{"formula": "Im-3m Fe(110) on Pbcn V2C(110)", "xc": "r2SCAN+rVV10", "work of separation [J/m²]": 4.72, "shortest distance across [Å]": 2.12, "contact potential [eV]": 0.957}
{"formula": "TiV3CN3", "sg": "Pm-3m", "xc": "LAK", "density of states within about 0.2 eV of the Fermi level [states/eV per atom]": 0.709}
{"formula": "ScNiRhAl", "sg": "#216", "xc": "r2SCAN meta-GGA", "volume [Å³/atom]": 14.3}
{"formula": "BaIrO3", "sg": "#15", "case": "neutral Ir monovacancy, 8f (0.01, 0.34, 0.15), under iridium-rich growth conditions", "xc": "r2SCAN meta-GGA", "formation energy [eV]": 0.10}
{"formula": "Ti4MoC5", "sg": "#166", "xc": "r2SCAN meta-GGA", "density [g/cm³]": 5.68, "energy above competing phases [meV/atom]": 48, "cohesive energy [eV/atom]": 7.04, "states at Fermi level [per eV per atom]": 0.21}
{"formula": "Sr2CuO2I2", "sg": "#139", "xc": "r2SCAN+U+rVV10", "largest spin moment within a sphere [μB]": 0.58}
{"formula": "Sc2Zr2CBi2", "sg": "#139", "xc": "r2SCAN meta-GGA", "nearest neighbours (Zr–C) [Å]": 2.26, "nearest neighbours (Sc–C) [Å]": 2.29, "nearest neighbours (Sc–Bi) [Å]": 3.07}
{"formula": "Mg replacing Al or Ga at the interface of Al0.25Ga0.75As grown on GaAs(001)", "case": "1.56 × 10¹⁴ atoms per square centimeter", "xc": "HSE06 hybrid DFT", "segregation energy (from the interior of GaAs) [eV]": 0.01, "segregation energy (from the interior of Al0.25Ga0.75As) [eV]": -0.02, "partition energy (inside Al0.25Ga0.75As less inside GaAs) [eV]": 0.03}
{"formula": "Zn10Ni3O16", "sg": "#64", "xc": "r2SCAN+U", "formation energy [eV/atom]": -1.34}
{"formula": "beta-FeSi2", "case": "Sb at the Si position, 16g (0.13, 0.23, 0.45)", "xc": "r2SCAN with HSE06 band edges", "remark": "further charges may be stable", "unpaired electrons (charge +1)": 0.00, "unpaired electrons (charge 0)": 1}
{"formula": "Li10N3Br", "sg": "#187", "case": "biaxially strained by +2% in the (0001) plane", "xc": "HSE06 hybrid DFT", "volume [Å³/atom]": 13.3}
{"formula": "CsK2AgCl4", "sg": "Cmcm", "xc": "r2SCAN+rVV10", "electrons per atom (filled shells, Cs 5p)": 6.0, "band centre from the valence band top (filled shells, Cs 5p) [eV]": -6.76, "electrons per atom (filled shells, K 3p)": 6.0, "band centre from the valence band top (filled shells, K 3p) [eV]": -11.58, "electrons per atom (filled shells, Ag 4d)": 9.9, "band centre from the valence band top (filled shells, Ag 4d) [eV]": -1.60}
{"formula": "LiHgGaF6", "sg": "#163", "xc": "r2SCAN meta-GGA", "field gradient Vzz (Li) [×10²¹ V/m²]": -0.013, "field gradient's asymmetry (Li)": 0.00, "quadrupole coupling size (Li) [MHz]": 0.013, "highest NQR line (Li) [MHz]": 0.006, "field gradient Vzz (Ga) [×10²¹ V/m²]": 0.82, "field gradient's asymmetry (Ga)": 0.00}
{"formula": "HfAlC2(110) surface", "sg": "#123", "case": "t_film = 11.3 Å", "xc": "HSE06 hybrid DFT", "remark": "doubtful: it includes the strain energy of another functional's geometry", "surface energy [J/m2]": 1.32}
{"formula": "B32 LiAl", "observed": "formation enthalpy = -48.1 kJ/mol (298 K)", "xc": "r2SCAN meta-GGA", "formation energy [eV/atom]": -0.19}
{"formula": "MnIn2HfO6", "sg": "#146", "xc": "r2SCAN+U", "Neel temperature [K]": 3.7, "mean field temperature [K]": 4.4, "Curie Weiss temperature [K]": -1.6, "magnon bandwidth [meV]": 0.53, "fastest magnon speed [km/s]": 0.23, "slowest magnon speed [km/s]": 0.19}
{"formula": "VPt2/CdZnTe2(001) Schottky contact", "xc": "r2SCAN with HSE06 band edges", "remark": "this method failed its lab check", "electron barrier [eV]": 0.76, "hole barrier [eV]": 0.72}
{"formula": "Li5BSe4", "sg": "#59", "xc": "r2SCAN shifted to the HSE06 gap", "refractive index at 589 nm (along a)": 2.18, "refractive index at 589 nm (along b)": 2.26, "refractive index at 589 nm (along c)": 2.17}
{"formula": "Y3Mg3ZnAl2", "sg": "P-62m", "xc": "r2SCAN meta-GGA", "mean Bader basin volume (Y) [Å³]": 18.9, "mean Bader basin volume (Mg) [Å³]": 8.8, "mean Bader basin volume (Zn) [Å³]": 43.2, "mean Bader basin volume (Al) [Å³]": 41.6}
{"formula": "chalcopyrite CdSnP2", "case": "Sn on the Cd site", "xc": "HSE06 hybrid DFT", "remark": "further charges may be stable", "transition level above valence band (+2/+1) [eV]": 1.15, "transition level below conduction band (+2/+1) [eV]": 0.05}
{"formula": "ilmenite CdSnO3", "sg": "R-3", "case": "at 300 K", "xc": "r2SCAN meta-GGA", "lattice thermal conductivity [W/(m K)]": 8.4, "isotopically pure lattice thermal conductivity [W/(m K)]": 8.5, "lattice thermal conductivity in 100 nm grains [W/(m K)]": 4.6, "lattice thermal diffusivity [mm²/s]": 3.3, "isochoric heat capacity [MJ/(m³ K)]": 2.52, "heat capacity weighted anharmonic linewidth percent of frequency": 1.7}
{"formula": "Bi(0001)–1L arsenene interface", "xc": "r2SCAN+rVV10", "unrelaxed work of separation [J/m²]": 0.314, "spacing [Å]": 3.02, "work function of the contact [eV]": 4.01, "change of vacuum level on adding the sheet [eV]": 0.112}
{"formula": "GaCrSnO6(100) surface", "sg": "#102", "case": "outermost layer 3 O, subsurface GaCrSn, from the bulk band edges", "xc": "HSE06 hybrid DFT", "surface electron affinity [eV]": 6.93}
{"formula": "Ca2Rh4ZnAs3", "sg": "#115", "xc": "r2SCAN meta-GGA", "width of hyperbolic range [eV]": 0.00, "mean interband ε2 from 800 to 2500 nm": 33}
{"formula": "SrAlRuO6", "sg": "P312", "xc": "r2SCAN meta-GGA", "field gradient Vzz (O) [×10²¹ V/m²]": 7.29, "field gradient's asymmetry (O)": 0.78, "quadrupole coupling size (O) [MHz]": 4.51, "highest NQR line (O) [MHz]": 1.24}
{"formula": "ScRuCuAl", "sg": "#47", "xc": "r2SCAN meta-GGA", "permittivity at 633 nm (ε1)": 2.7, "permittivity at 633 nm (ε2)": 16}
{"formula": "Ti3Ir2Pt", "sg": "#65", "xc": "r2SCAN meta-GGA", "states at the Fermi level per eV per atom of its element (Ti 3d)": 1.10, "states at the Fermi level per eV per atom of its element (Ir 5d)": 0.31, "states at the Fermi level per eV per atom of its element (Pt 5d)": 0.22}
{"formula": "interface between a-Sc2Si2O7 and Ge", "xc": "dielectric-dependent PBE0", "remark": "a learned potential made the glass; this method failed its lab check", "computed insulator gap [eV]": 7.461}
{"formula": "Ag3AsS4", "sg": "#218", "xc": "r2SCAN shifted to the HSE06 gap", "direct absorption at 589 nm [per μm]": 0.88, "efficiency of an ideal solar cell 0.5 μm thick by direct absorption [%]": 19.2}
{"formula": "ZnAl2Se2S2", "sg": "Pm", "xc": "r2SCAN meta-GGA", "elastic constant (C11) [GPa]": 94.2, "elastic constant (C12) [GPa]": 17.1, "elastic constant (C13) [GPa]": 20.4, "elastic constant (C22) [GPa]": 108, "elastic constant (C23) [GPa]": 23.9, "elastic constant (C33) [GPa]": 73.0}
{"formula": "CaRu2SO5", "sg": "#8", "xc": "SevenNet-0 (machine-learned potential)", "shear modulus (Hill average) [GPa]": 25.29, "Young's modulus (Hill average) [GPa]": 68.65, "highest zone-centre vibration of the computed cell [cm⁻¹]": 520.5, "Poisson's ratio (Hill average)": 0.357, "longitudinal speed of sound in a polycrystal [km/s]": 4.915, "transverse speed of sound in a polycrystal [km/s]": 2.317}
{"formula": "Sn2Te5", "sg": "#12", "xc": "rev-vdW-DF2", "net magnetic moment [μB/atom]": 0.00}